Calculated properties

We ran PBE0 on AlSiO3 (space group P-31m, trigonal) and found that its magnetic moment is 0.00 μB per formula unit.
When LiSmAg2P2 (space group P-3m1, trigonal) is calculated with BEEF-vdW (remark: another spin order may be lower), the magnetic moment is 5.32 μB per formula unit.